Within r2SCAN+rVV10, tetragonal ZnGeP2(110) on tetragonal Ga2AsP(100) [zincblende (110)] is found to have a work of separation of 1.99 J/m^2, a minimum distance across the interface d_min of 2.34 angstrom and an interface dipole of 0.152 eV.
hexagonal GaN(10-10) on zircon GdVO4(110) was studied in r2SCAN+rVV10, where its work of separation equals 1.02 J/m^2, its minimum distance across the interface d_min equals 1.87 angstrom and its interface dipole equals -0.78 eV.
Within r2SCAN+rVV10, AgMg(110) on C-ended WC(0001) (tungsten carbide structure) is found to have a work of separation of 3.83 J/m^2, a work of adhesion (lesser of the work of separation and twice the metal surface energy) of 2.18 J/m^2, a wetting angle θ of 0 ° and a film–substrate separation of 1.59 angstrom.
Within r2SCAN+rVV10, Pb(001)/Nb-terminated Nb2AlC(0001) is found to have a work of separation of 2.57 J/m^2, a work of adhesion (lesser of the work of separation and twice the metal surface energy) of 0.933 J/m^2, a wetting angle θ of 0 ° and a film–substrate separation of 2.43 angstrom.
Within r2SCAN+rVV10, P-6m2 TaN(10-10) on P41212 Ti5Si4(001) is found to have a work of separation of 3.12 J/m^2, a minimum distance across the interface d_min of 1.73 angstrom and a contact potential difference Φ(film) − Φ(substrate) of 1.37 eV.
cubic ScSb(100) on orthorhombic RuSb2(101) was studied in r2SCAN+rVV10 (remark: this method failed a lab check: work of separation), where its work of separation equals 1.36 J/m^2.
Within r2SCAN+rVV10, orthorhombic Ag2SiO3(001) on tetragonal BAsO4(100) is found to have a work of separation of 1.55 J/m^2, a minimum distance across the interface d_min of 1.45 angstrom and an interface dipole of -1.98 eV.
Within r2SCAN+rVV10, I4/mmm TiAl3(112) on Pnma NiGe(001) is found to have a work of separation of 2.65 J/m^2, a minimum distance across the interface d_min of 2.42 angstrom and a contact potential difference Φ(film) − Φ(substrate) of -0.39 eV.
Within r2SCAN+rVV10, P63/mmc La(0001) on P63/mmc BN(0001) (remark: this method failed a lab check: work of separation) is found to have a work of separation of 0.444 J/m^2.
rhombohedral CaCN2(01-12) on cubic ZnSe(100) was studied in r2SCAN+rVV10, where its work of separation equals 0.655 J/m^2, its minimum distance across the interface d_min equals 2.10 angstrom and its interface dipole equals -1.58 eV.
Nowotny–Juza LiZnP(110) on cubic InP(100), coincidence cell 2 was studied in r2SCAN+rVV10, where its work of separation equals 0.752 J/m^2, its minimum distance across the interface d_min equals 2.51 angstrom and its interface dipole equals -0.520 eV.
I4/mmm CaO2(001) on P21/c TaON(11-1) was studied in r2SCAN+rVV10, where its work of separation equals 0.794 J/m^2, its minimum distance across the interface d_min equals 2.13 angstrom and its interface dipole equals -1.07 eV.